r²SCAN gives a film of Zr on H-terminated diamond(001) an interfacial energy σ of 1.92 J m⁻².

r²SCAN predicts that a film of Mo3S4 on Ge(001) has an interfacial energy σ of 0.74 J m⁻².

r²SCAN gives a film of CrB on SiGe(110) an interfacial energy σ of 1.76 J m⁻².

r²SCAN gives a film of TaS2 on ZnS(001) an interfacial energy σ of 0.68 J m⁻².